Simulation summary

## Y6BiAs3S2 [C2/m]
r2SCAN results
interband ε2 (0.5 eV): 8.9
interband ε2 (0.75 eV): 2.5
interband ε2 (1 eV): 2.3
interband ε2 (1.25 eV): 2.0
interband ε2 (1.5 eV): 2.9
interband ε2 (2 eV): 4.4

## TiNiRhAu [Pmmm]
r2SCAN results
interband ε2 (0.5 eV): 10
interband ε2 (0.75 eV): 20
interband ε2 (1 eV): 34
interband ε2 (1.25 eV): 38
interband ε2 (1.5 eV): 46
interband ε2 (2 eV): 51

## Mg2Rh5SnB2 [P4/mbm]
r2SCAN results
interband ε2 (0.5 eV): 59
interband ε2 (0.75 eV): 46
interband ε2 (1 eV): 27
interband ε2 (1.25 eV): 26
interband ε2 (1.5 eV): 19
interband ε2 (2 eV): 19

## Ti4VN4 [I4/m]
r2SCAN results
interband ε2 (0.5 eV): 72
interband ε2 (0.75 eV): 52
interband ε2 (1 eV): 41
interband ε2 (1.25 eV): 34
interband ε2 (1.5 eV): 29
interband ε2 (2 eV): 21